[r2SCAN] BaBPO5 in P3121, at 300 K: median phonon mean free path for heat conduction = 9.1 nm, median group velocity of heat-carrying phonons = 2.9 km s⁻¹, median lifetime of the phonons responsible for heat conduction = 4.3 ps
[r2SCAN] hexagonal Ca3FeN3 in P6_3/m, at 600 K: median phonon mean free path for heat conduction = 17 nm, median group velocity of heat-carrying phonons = 3.7 km s⁻¹, median lifetime of the phonons responsible for heat conduction = 3.6 ps
[r2SCAN] rhombohedral CoAl2Cr3S8 in R3m, at 600 K: median phonon mean free path for heat conduction = 57 nm, median group velocity of heat-carrying phonons = 3.6 km s⁻¹, median lifetime of the phonons responsible for heat conduction = 13 ps
[r2SCAN] hexagonal LuScO3 in P6_3cm, at 300 K: median phonon mean free path for heat conduction = 68 nm, median group velocity of heat-carrying phonons = 3.0 km s⁻¹, median lifetime of the phonons responsible for heat conduction = 21 ps
[r2SCAN] half-Heusler HfRhSb in F-43m, at 600 K: median phonon mean free path for heat conduction = 25 nm, median group velocity of heat-carrying phonons = 2.4 km s⁻¹, median lifetime of the phonons responsible for heat conduction = 9.3 ps
[r2SCAN] Ba3Bi(BO3)3 in R-3, at 300 K: median phonon mean free path for heat conduction = 17 nm, median group velocity of heat-carrying phonons = 2.2 km s⁻¹, median lifetime of the phonons responsible for heat conduction = 4.6 ps
[r²SCAN+U] tetragonal Bi2NiO6 in P4_2/mnm, at 600 K: median phonon mean free path for heat conduction = 23 nm, median group velocity of heat-carrying phonons = 2.7 km s⁻¹, median lifetime of the phonons responsible for heat conduction = 7.5 ps
[r2SCAN] YBiO4 in P2/c, at 600 K: median phonon mean free path for heat conduction = 4.4 nm, median group velocity of heat-carrying phonons = 2.5 km s⁻¹, median lifetime of the phonons responsible for heat conduction = 1.9 ps
[r2SCAN] tetragonal MgGaAlO4 in P4_122, at 300 K: median phonon mean free path for heat conduction = 230 nm, median group velocity of heat-carrying phonons = 5.2 km s⁻¹, median lifetime of the phonons responsible for heat conduction = 35 ps
[r2SCAN] orthorhombic AlAsO4 in Cmmm, at 600 K: median phonon mean free path for heat conduction = 21 nm, median group velocity of heat-carrying phonons = 4.9 km s⁻¹, median lifetime of the phonons responsible for heat conduction = 3.7 ps
[r2SCAN] ThOS in P4/nmm, at 600 K: median phonon mean free path for heat conduction = 17 nm, median group velocity of heat-carrying phonons = 2.6 km s⁻¹, median lifetime of the phonons responsible for heat conduction = 6.6 ps
[r2SCAN] monoclinic MnRh2Te2Se2 in C2/m, at 300 K: median phonon mean free path for heat conduction = 16 nm, median group velocity of heat-carrying phonons = 2.0 km s⁻¹, median lifetime of the phonons responsible for heat conduction = 7.8 ps
[r²SCAN+rVV10] orthorhombic InSbS3 in Pnma, at 300 K: median phonon mean free path for heat conduction = 9.0 nm, median group velocity of heat-carrying phonons = 1.7 km s⁻¹, median lifetime of the phonons responsible for heat conduction = 5.9 ps
[r2SCAN] tetragonal Cs4K2CuSi2O8 in P4_2/mnm, at 300 K: median phonon mean free path for heat conduction = 12 nm, median group velocity of heat-carrying phonons = 1.7 km s⁻¹, median lifetime of the phonons responsible for heat conduction = 5.5 ps
[r2SCAN] tetragonal Zr2Ni2AlBi in I-42d, at 300 K: median phonon mean free path for heat conduction = 73 nm, median group velocity of heat-carrying phonons = 2.8 km s⁻¹, median lifetime of the phonons responsible for heat conduction = 24 ps
[r²SCAN+rVV10] monoclinic BaSr5Te6 in C2/m, at 600 K: median phonon mean free path for heat conduction = 15 nm, median group velocity of heat-carrying phonons = 1.7 km s⁻¹, median lifetime of the phonons responsible for heat conduction = 7.8 ps
[r²SCAN+U] monoclinic MnPtAsO6 in C2/c, at 300 K: median phonon mean free path for heat conduction = 51 nm, median group velocity of heat-carrying phonons = 3.3 km s⁻¹, median lifetime of the phonons responsible for heat conduction = 14 ps
[r2SCAN] triclinic SrAl2(P2O7)2 in P-1, at 600 K: median phonon mean free path for heat conduction = 2.5 nm, median group velocity of heat-carrying phonons = 2.6 km s⁻¹, median lifetime of the phonons responsible for heat conduction = 1.1 ps
[r2SCAN] orthorhombic Ba2Cu3O5 in Cmmm, at 300 K: median phonon mean free path for heat conduction = 24 nm, median group velocity of heat-carrying phonons = 2.8 km s⁻¹, median lifetime of the phonons responsible for heat conduction = 8.0 ps
[r²SCAN+rVV10] Ca2AsI in R-3m, at 300 K: median phonon mean free path for heat conduction = 11 nm, median group velocity of heat-carrying phonons = 1.9 km s⁻¹, median lifetime of the phonons responsible for heat conduction = 6.5 ps
[r²SCAN+rVV10] GeSiSe3 in P-31m, at 600 K: median phonon mean free path for heat conduction = 16 nm, median group velocity of heat-carrying phonons = 2.2 km s⁻¹, median lifetime of the phonons responsible for heat conduction = 7.4 ps
[r2SCAN] rhombohedral KCrSe2 in R-3m, at 300 K: median phonon mean free path for heat conduction = 17 nm, median group velocity of heat-carrying phonons = 2.2 km s⁻¹, median lifetime of the phonons responsible for heat conduction = 7.3 ps
[r²SCAN+rVV10] tetragonal BaSr3S4 in P4/mmm, at 600 K: median phonon mean free path for heat conduction = 22 nm, median group velocity of heat-carrying phonons = 2.4 km s⁻¹, median lifetime of the phonons responsible for heat conduction = 9.4 ps
[r2SCAN] monoclinic Sr2TmTaO6 in P2_1/c, at 300 K: median phonon mean free path for heat conduction = 19 nm, median group velocity of heat-carrying phonons = 2.7 km s⁻¹, median lifetime of the phonons responsible for heat conduction = 7.4 ps